{"formula": "TaAg2Al3", "sg": "P4mm, #99", "xc": "optB88-vdW", "unit cell volume [Å³]": 103.4, "number of formula units Z": 1}
{"formula": "Rb2Pm2PaSe6", "sg": "C2/m, #12", "xc": "r2SCAN+rVV10", "unit-cell volume (Z = 2) [Å³]": 752.0, "volume per atom [Å³]": 34.18}
{"formula": "zinc-blende GaAs", "sg": "F-43m", "xc": "HSE06+D3", "unit cell volume [Å³]": 176.6, "number of atoms in the cell": 8}
{"formula": "Mg3Pt2In", "sg": "P4/mmm, #123", "xc": "DFT (LDA)", "conventional cell volume [Å³]": 101.9, "number of formula units Z": 1}
{"formula": "LiBaLaTeS2", "sg": "Pnma", "xc": "DFT (r2SCAN)", "unit-cell volume [Å³]": 659.5, "number of atoms in the cell": 24}
{"formula": "ErBiO4", "sg": "C2/c, #15", "xc": "DFT (r2SCAN)", "unit-cell volume (Z = 4) [Å³]": 309.1, "volume per atom [Å³]": 12.88}
{"formula": "Rb2(IO3)(NO3)", "sg": "Pmn21, #31", "xc": "r2SCAN+rVV10", "unit cell volume (Z = 2) [Å³]": 339.8}
{"formula": "Ca2ScAsO6", "sg": "C2/m, #12", "xc": "DFT (r2SCAN)", "unit-cell volume [Å³]": 224.4, "number of atoms in the cell": 20}
{"formula": "CoRh2Te2", "sg": "Ibam", "xc": "DFT (r2SCAN)", "cell volume (20 atoms) [Å³]": 346.8}
{"formula": "In2Ga5Sb7", "sg": "R3m", "xc": "MACE-MPA-0 (machine-learned potential)", "conventional cell volume (hexagonal axes, Z = 3) [Å³]": 1327}
{"formula": "MgYCu2", "sg": "Fm-3m", "xc": "DFT (r2SCAN)", "unit cell volume (16 atoms) [Å³]": 289.7, "volume per atom [Å³]": 18.11}
{"formula": "ordered Mg0.5Zn0.5O", "sg": "P3m1, #156", "xc": "DFT (PBE)", "unit cell volume (4 atoms) [Å³]": 49.03}
{"formula": "Y2AuZn3Ga4", "sg": "P-4m2, #115", "xc": "DFT (r2SCAN)", "unit-cell volume (10 atoms) [Å³]": 182.8}
{"formula": "ordered Hf0.5Zr0.5O2", "sg": "Pc, #7", "xc": "vdW-DF", "cell volume V [Å³]": 141.7, "number of atoms in the cell": 12}
{"formula": "Sc2InYN4", "sg": "P4mm", "xc": "DFT (r2SCAN)", "volume of the conventional unit cell (8 atoms) [Å³]": 101.2, "volume per atom [Å³]": 12.65}
{"formula": "Zr2Rh4FeNi", "sg": "Cmmm, #65", "xc": "DFT (PBEsol)", "unit cell volume [Å³]": 232.6, "number of formula units Z": 2}